Computed values

AsF₈Mn in C2/m by r²SCAN+U → calculated min. direct gap 2.76 eV
radium barium antimonide RaBa₂Sb₂ in Pnma by r²SCAN+rVV10 → density ρ 5.54 g cm⁻³, ΔE vs. competing phases 0 meV atom⁻¹, cohesive energy of the solid 3.59 eV atom⁻¹
scandium aluminum nitride ScAlN₂ in P3m1 by DFT (PBEsol) (remark: doubtful) → directionally averaged hole effective mass (harmonic mean) 7.864 m₀
K5Li5Sb2 in P3m1 by DFT (r2SCAN) → formation enthalpy -0.4 eV atom⁻¹